{"compound": "orthorhombic Ga₃AlNAs₃", "space_group": "Amm2", "method": "r2SCAN", "cell volume V (16 atoms) [Å³]": 314.9, "volume per atom [Å³]": 19.68}
{"compound": "BaBeSiSe4", "space_group": "Ama2", "method": "r2SCAN", "volume of the conventional unit cell [Å³]": 761.6, "number of formula units Z": 4, "volume per atom [Å³]": 27.20}
{"compound": "Ti2V6C4As3P", "space_group": "Cm", "method": "r2SCAN", "cell volume V (32 atoms) [Å³]": 381.6}
{"compound": "Cd5SSeTe3", "space_group": "R3m", "method": "r2SCAN", "cell volume V (hexagonal axes) [Å³]": 956.5, "number of formula units Z": 3, "volume per atom [Å³]": 31.88}
{"compound": "AlTaO4", "space_group": "P-4m2", "method": "PBEsol", "cell volume V (Z = 1) [Å³]": 58.57}
{"compound": "tetragonal Ti-W-Co-Al compound TiWCoAl₅", "space_group": "P4/mmm", "method": "r2SCAN", "conventional cell volume [Å³]": 115.3, "number of formula units Z": 1}
{"compound": "orthorhombic tungsten vanadium carbide (WVC₂)", "space_group": "Pmm2", "method": "PET-OMAD-S (machine-learned potential)", "conventional cell volume (4 atoms) [Å³]": 38.62}
{"compound": "orthorhombic Mn-Co-Al compound Mn₂Co₃Al", "space_group": "Cmmm", "method": "r2SCAN", "cell volume V (12 atoms) [Å³]": 136.6}
{"compound": "monoclinic TlAsP₂Se₆", "space_group": "P2₁", "method": "r²SCAN+rVV10", "cell volume (20 atoms) [Å³]": 534.2, "volume per atom [Å³]": 26.71}
{"compound": "trigonal yttrium aluminum carbide (Y₃Al₄C₅)", "space_group": "P3m1", "method": "r2SCAN", "volume of the conventional unit cell [Å³]": 170.9, "number of formula units Z": 1}
{"compound": "monoclinic zirconium niobium nitride (Zr₅Nb₂N₇)", "space_group": "C2/m", "method": "PBE", "volume of the unit cell (28 atoms) [Å³]": 329.4}
{"compound": "Ta2Co", "space_group": "I4/mcm", "method": "PBE", "conventional cell volume [Å³]": 186.5, "number of atoms in the cell": 12, "volume per atom [Å³]": 15.54}